Compound & Symmetry & System & Method & Remark & Result \\
\hline
KMnF$_{4}$ & P2$_{1}$/c, monoclinic & K$_{i}^{0}$ defect, 24-atom cell & r2SCAN+rVV10 & - & M$_{tot}$ per cell 17 μ_B; maximum local spin moment 3.892 μ_B \\
Hf$_{2}$ZrTi$_{2}$S$_{10}$ & P3m1, trigonal & Cl$_{S}$ defect (site 8 of 10), 1 in 30 & r2SCAN+rVV10 & doubtful & M$_{tot}$ per cell 0.458 μ_B; maximum local spin moment 0.065 μ_B \\
Mg$_{2}$Cd$_{3}$S$_{4}$Te & R3m, rhombohedral & V$_{Mg}^{0}$ defect (next to 1 S and 3 Te), 40-atom cell & r²SCAN & doubtful & M$_{tot}$ per cell 0.222 μ_B; maximum local spin moment 0.055 μ_B \\
SrBi$_{2}$S$_{4}$ & Cmcm, orthorhombic & As$_{S}$ defect (next to 4 Bi), 4.17% As & vdW-DF2 & - & M$_{tot}$ per cell 1 μ_B; maximum local spin moment 0.596 μ_B \\
CaAlSiO4F & C2/c & Sb substituting for Si, 1 in 4 & MVS & - & M$_{tot}$ per cell 0.998 μ_B; maximum local spin moment 0.249 μ_B \\
Cs2LiPO4 & Cmc21 & Mg substituting for Li, 1 in 4 & GGA-PBEsol & - & M$_{tot}$ per cell 1 μ_B; maximum local spin moment 0.045 μ_B \\
KLiRhF$_{6}$ & P312, trigonal & V$_{F}^{0}$ defect, 27-atom cell & r²SCAN & - & M$_{tot}$ per cell 2 μ_B; maximum local spin moment 0.593 μ_B \\
Li5NbO5 & C2/c & neutral Li vacancy (site 1 of 3), 44-atom cell & r2SCAN+D3(BJ)-ATM & - & M$_{tot}$ per cell 0.992 μ_B; maximum local spin moment 0.235 μ_B \\
K2ZnBr4 & P21/m & Cu substituting for Zn, 12.5% Cu & GGA-PBEsol & - & M$_{tot}$ per cell 1 μ_B; maximum local spin moment 0.419 μ_B \\
chalcopyrite CuBSe$_{2}$ & I$\bar{4}$2d, tetragonal & I$_{Se}$ defect, 1 in 16 & GGA-PBEsol & - & M$_{tot}$ per cell 1 μ_B; maximum local spin moment 0.193 μ_B \\
WMoS2Te2 & - & As substituting for S (next to 1 Mo and 2 W) in a sheet, 1 in 12 & r²SCAN & - & M$_{tot}$ per cell 1 μ_B; maximum local spin moment 0.158 μ_B \\
Li2O & Fm-3m & As substituting for O, 1 in 16 & GGA-PBEsol & - & M$_{tot}$ per cell 1 μ_B; maximum local spin moment 0.335 μ_B \\
KTlTe2 & I4/mcm & Sb substituting for Te, 1 in 16 & r2SCAN+D4 & - & M$_{tot}$ per cell 1 μ_B; maximum local spin moment 0.437 μ_B \\
Ba$_{2}$In$_{2}$O$_{5}$ & Ima2, orthorhombic & P$_{O}$ defect (site 2 of 3), 1 in 20 & r2SCAN+rVV10 & - & M$_{tot}$ per cell 1 μ_B; maximum local spin moment 0.468 μ_B \\
Cs2NaAlF6 & Fm-3m & neutral Al vacancy, 40-atom cell & DFT-LDA & - & M$_{tot}$ per cell 3 μ_B; maximum local spin moment 0.367 μ_B \\
B-Ta2O5 & C2/c & Na substituting for Ta, 1 in 8 & r2SCAN+D3(BJ)-ATM & - & M$_{tot}$ per cell 4 μ_B; maximum local spin moment 1.260 μ_B \\
NiAs-type SnCu & P63/mmc & Ti substituting for Sn, 1 in 16 & BEEF-vdW & doubtful: the run may have ended in a false, metastable or unconverged electronic or spin state & M$_{tot}$ per cell 0.002 μ_B; maximum local spin moment 0.000 μ_B \\
MgZrF6 & Fm-3m & V substituting for Zr, 1 in 4 & r²SCAN & - & M$_{tot}$ per cell 1 μ_B; maximum local spin moment 0.887 μ_B \\
chalcopyrite CuAlS2 & I-42d & Sb substituting for S, 1 in 16 & r²SCAN & - & M$_{tot}$ per cell 0.998 μ_B; maximum local spin moment 0.210 μ_B \\
Ta$_{2}$W$_{3}$Mo$_{4}$ & P$\bar{3}$m1, trigonal & Fe$_{Mo}$ defect (next to 1 Mo, 3 Ta and 4 W), 1 in 16 & r²SCAN & doubtful & M$_{tot}$ per cell 2.077 μ_B \\
trirutile-type NiTa$_{2}$O$_{6}$ & - & vanadium replacing Ta, 1 in 8 & r2SCAN+rVV10 & - & M$_{tot}$ per cell 8 μ_B; maximum local spin moment 1.682 μ_B \\
Li$_{2}$SrSe$_{2}$ & P$\bar{3}$m1, trigonal & V$_{Sr}^{0}$ defect, 30-atom cell & PBEsol0 & doubtful & M$_{tot}$ per cell 0.500 μ_B; maximum local spin moment 0.057 μ_B \\
Cs$_{2}$MnSe$_{2}$ & Ibam, orthorhombic & F$_{i}^{0}$ defect, 30-atom cell & r²SCAN & not the ground state & M$_{tot}$ per cell 29 μ_B; maximum local spin moment 4.448 μ_B \\
NaSr$_{2}$InBr$_{6}$ & R3, rhombohedral & V$_{Br}^{0}$ defect (site 2 of 2), 30-atom cell & GGA-PBEsol & - & M$_{tot}$ per cell 1 μ_B; maximum local spin moment 0.090 μ_B \\
GdNbO$_{4}$ & C2/c, monoclinic & Cu$_{Nb}$ defect, 25% Cu & TASK & - & M$_{tot}$ per cell 28 μ_B; maximum local spin moment 6.749 μ_B \\
ordered Rb$_{2}$Se$_{0.5}$Te$_{0.5}$ & R$\bar{3}$m, rhombohedral & V$_{Rb}^{0}$ defect (4-fold site), 24-atom cell & GGA-PBEsol & - & M$_{tot}$ per cell 1 μ_B; maximum local spin moment 0.086 μ_B \\
In5AlP2As4 & P3m1 & neutral As vacancy (site 4 of 4), 48-atom cell & r²SCAN & doubtful: the moment doesn't fit the electron count, so bands are partly filled on this k-mesh & M$_{tot}$ per cell 0.556 μ_B; maximum local spin moment 0.054 μ_B \\
CoNi$_{2}$AgAl$_{4}$ & P4/mmm, tetragonal & V$_{Co}^{0}$ defect, 32-atom cell & r2SCAN+rVV10 & doubtful & M$_{tot}$ per cell 3.519 μ_B \\
Y3MnAlS7 & P63, #173 & substitutional Bi impurity at the S site (Bi(S)) (site 3 of 3), sublattice concentration 1/14 & DFT-LDA & not the ground state; doubtful: the moment doesn't fit the electron count, so bands are partly filled on this k-mesh & M$_{tot}$ per cell 8.755 μ_B; maximum local spin moment 4.002 μ_B \\
Ruddlesden–Popper Sr$_{3}$Ti$_{2}$O$_{7}$ & I4/mmm, tetragonal & H$_{O}$ defect (site 2 of 3), 1 in 14 & GGA-PBEsol & doubtful: the cell isn't fully relaxed & M$_{tot}$ per cell 0.405 μ_B; maximum local spin moment 0.137 μ_B \\
RbFeS$_{2}$O$_{8}$ & P$\bar{3}$, trigonal & Cl$_{O}$ defect (4-fold site), 1 in 24 & r²SCAN & not the ground state & M$_{tot}$ per cell 14 μ_B; maximum local spin moment 3.943 μ_B \\
sodalite-type Ca$_{4}$Al$_{6}$O$_{13}$ & - & Fe$_{Al}$ defect, 1 in 12 & rMS-RPBEl & - & M$_{tot}$ per cell 5 μ_B; maximum local spin moment 4.008 μ_B \\